r2SCAN+rVV10 gives strontium tin sulfide (Sr2SnS4) (Ama2) a principal component of the electric field gradient at the tin site of 3.97 ×10²¹ V/m² and a quadrupole asymmetry parameter for tin of 0.52. r²SCAN gives LaCu2Al4 intermetallic (Pnma) a principal component of the electric field gradient at the lanthanum site of 4.64 ×10²¹ V/m², a quadrupole asymmetry parameter for lanthanum of 0.67, a modulus of the lanthanum nuclear quadrupole coupling e²Qq/h of 23.1 MHz and a highest pure quadrupole resonance frequency of lanthanum of 4.71 MHz. r²SCAN gives SrTiAsO (P6_3mc) a principal component of the electric field gradient at the strontium site of 2.86 ×10²¹ V/m², a quadrupole asymmetry parameter for strontium of 0.02, a modulus of the strontium nuclear quadrupole coupling e²Qq/h of 21.1 MHz, a highest pure quadrupole resonance frequency of strontium of 3.51 MHz, a principal component of the electric field gradient at the titanium site of -2.93 ×10²¹ V/m² and a quadrupole asymmetry parameter for titanium of 0.24. r²SCAN predicts that YZr3 intermetallic (P-6m2) has a principal component of the electric field gradient at the yttrium site of -4.17 ×10²¹ V/m² and a quadrupole asymmetry parameter for yttrium of 0.00. r²SCAN gives Zr2Ni6Cu intermetallic (C2/m) a principal component of the electric field gradient at the zirconium site of 4.30 ×10²¹ V/m², a quadrupole asymmetry parameter for zirconium of 0.12, a modulus of the zirconium nuclear quadrupole coupling e²Qq/h of 18.3 MHz, a highest pure quadrupole resonance frequency of zirconium of 5.47 MHz, a principal component of the electric field gradient at the copper site of -4.23 ×10²¹ V/m² and a quadrupole asymmetry parameter for copper of 0.96. r²SCAN predicts that SrAu2Si2 (I4/mmm) has a principal component of the electric field gradient at the strontium site of -0.19 ×10²¹ V/m², a quadrupole asymmetry parameter for strontium of 0.00, a modulus of the strontium nuclear quadrupole coupling e²Qq/h of 1.43 MHz, a highest pure quadrupole resonance frequency of strontium of 0.239 MHz and a quadrupole asymmetry parameter for silicon of 0.00. r²SCAN gives GdIr2 (Fd-3m) a principal component of the electric field gradient at the gadolinium site of 0.00 ×10²¹ V/m². r2SCAN+rVV10 gives CsThBS4 (P2_1/m) a principal component of the electric field gradient at the cesium site of 7.42 ×10²¹ V/m², a quadrupole asymmetry parameter for cesium of 0.27, a modulus of the cesium nuclear quadrupole coupling e²Qq/h of 0.615 MHz, a highest pure quadrupole resonance frequency of cesium of 0.131 MHz, a principal component of the electric field gradient at the thorium site of -29.7 ×10²¹ V/m² and a quadrupole asymmetry parameter for thorium of 0.65. r²SCAN predicts that FePd4Cu4 intermetallic (I4/mmm) has a principal component of the electric field gradient at the iron site of 2.50 ×10²¹ V/m², a quadrupole asymmetry parameter for iron of 0.00, a principal component of the electric field gradient at the palladium site of 4.70 ×10²¹ V/m², a quadrupole asymmetry parameter for palladium of 0.18, a modulus of the palladium nuclear quadrupole coupling e²Qq/h of 75.0 MHz and a highest pure quadrupole resonance frequency of palladium of 22.4 MHz. r2SCAN+rVV10 gives barium bismuth arsenide (Ba2BiAs2) (Immm) a principal component of the electric field gradient at the barium site of 4.74 ×10²¹ V/m², a quadrupole asymmetry parameter for barium of 0.11, a modulus of the barium nuclear quadrupole coupling e²Qq/h of 27.0 MHz, a highest pure quadrupole resonance frequency of barium of 13.5 MHz, a principal component of the electric field gradient at the bismuth site of -127 ×10²¹ V/m² and a quadrupole asymmetry parameter for bismuth of 0.04. r²SCAN gives La2Ag3GaAl4 intermetallic (P-4m2) a principal component of the electric field gradient at the lanthanum site of 6.35 ×10²¹ V/m², a quadrupole asymmetry parameter for lanthanum of 0.69, a modulus of the lanthanum nuclear quadrupole coupling e²Qq/h of 31.6 MHz, a highest pure quadrupole resonance frequency of lanthanum of 6.43 MHz, a principal component of the electric field gradient at the gallium site of -6.00 ×10²¹ V/m² and a quadrupole asymmetry parameter for gallium of 0.00. r²SCAN predicts that Mg3TcH7 (P63/mmc) has a principal component of the electric field gradient at the technetium site of 3.27 ×10²¹ V/m², a quadrupole asymmetry parameter for technetium of 0.00, a modulus of the technetium nuclear quadrupole coupling e²Qq/h of 10.2 MHz and a highest pure quadrupole resonance frequency of technetium of 1.70 MHz.